{"compound": "thorium oxysulfide (ThOS)", "space_group": "#129", "method": "r2SCAN+D4", "unit-cell volume [Å³]": 106.3, "number of atoms in the cell": 6, "volume per atom [Å³]": 17.71}
{"compound": "Hg2ZnS2Se", "space_group": "P3m1", "method": "Stillinger-Weber (force field)", "unit-cell volume (Z = 1) [Å³]": 145.4, "volume per atom [Å³]": 24.23}
{"compound": "CoNi2AgAl4", "space_group": "#123", "method": "SevenNet-0 (machine-learned potential)", "unit-cell volume [Å³]": 104.0, "number of atoms in the cell": 8, "volume per atom [Å³]": 13.00}
{"compound": "TeMoO6", "space_group": "#127", "method": "DFT (PBEsol)", "unit-cell volume (16 atoms) [Å³]": 219.4}
{"compound": "LaNi2GaSi", "space_group": "#107", "method": "DFT (PBE)", "unit-cell volume (10 atoms) [Å³]": 172.5}
{"compound": "Sn3As4", "space_group": "#215", "method": "DFT-LDA", "unit-cell volume (7 atoms) [Å³]": 189.8, "volume per atom [Å³]": 27.11}
{"compound": "Al5N2P3", "space_group": "R3m", "method": "BEEF-vdW", "unit-cell volume (hexagonal axes, Z = 3) [Å³]": 493.4}
{"compound": "VMnAlB2", "space_group": "#38", "method": "r2SCAN meta-GGA", "unit-cell volume (10 atoms) [Å³]": 99.50}
{"compound": "MnSc2O4", "space_group": "#227", "method": "HSE06 hybrid DFT", "unit-cell volume [Å³]": 688.8, "number of formula units Z": 8, "volume per atom [Å³]": 12.30}
{"compound": "Ge4Te7Se", "space_group": "#156", "method": "DFT (PBEsol)", "unit-cell volume (12 atoms) [Å³]": 312.0}
{"compound": "MgNi4O8", "space_group": "#166", "method": "r2SCAN+U", "unit-cell volume (hexagonal axes) [Å³]": 404.8, "number of atoms in the cell": 39}
{"compound": "L12 Pd3Au", "space_group": "Pm-3m", "method": "r2SCAN meta-GGA", "unit-cell volume [Å³]": 62.36, "number of formula units Z": 1, "volume per atom [Å³]": 15.59}
{"compound": "Ti5Mg2", "space_group": "#12", "method": "r2SCAN meta-GGA", "unit-cell volume [Å³]": 253.8, "number of atoms in the cell": 14}
{"compound": "Sr3Au2O4Cl2", "space_group": "#139", "method": "optB86b-vdW", "unit-cell volume [Å³]": 392.3, "number of atoms in the cell": 22}
{"compound": "Ca2LaIr", "space_group": "#63", "method": "r2SCAN+rVV10", "unit-cell volume (Z = 4) [Å³]": 496.6, "volume per atom [Å³]": 31.04}
{"compound": "BiAl3O6", "space_group": "Cm", "method": "MACE-MPA-0 (machine-learned potential)", "unit-cell volume (20 atoms) [Å³]": 242.3, "volume per atom [Å³]": 12.11}